Computed values

Zn8Cu16Ge7TeS32 (P-4) / r2SCAN / total magnetic moment 0.00 μB per formula unit
Sc24CsAs20Te8 (P3m1) / r2SCAN / magnetic moment 0.00 μB/formula unit
Lu3GeV8O24 (P1) / HSE06 / net magnetic moment 0.00 μB per formula unit
LiLaGe (P63mc) / r2SCAN / magnetic moment per formula unit 0.00 μB
Ca4LuO(BO3)3 (Cm) / r2SCAN / net magnetisation per formula unit 0.00 μ_B
Al3Cu3SiSe8 (P-4) / HSE06 / net moment per formula unit 0.00 μB
NpPaNa2O6 (P2_1/c) / r2SCAN / magnetic moment 2.0 μB per formula unit
Ba2PtGe3 (Imm2) / r2SCAN / magnetic moment 0.00 μB/formula unit
Heusler AlTiRu2 (Fm-3m) / r2SCAN / total magnetic moment 0.00 μB per formula unit
Nb2SeO6 (Imm2) / r²SCAN+rVV10 / total magnetic moment 0.00 μB/formula unit
Ru8Ca4SrBaSi8 (Amm2) / r2SCAN / total magnetic moment 0.00 μB/formula unit
ZnRh2Co (Fm-3m) / r2SCAN / net magnetic moment 3.85 μB/formula unit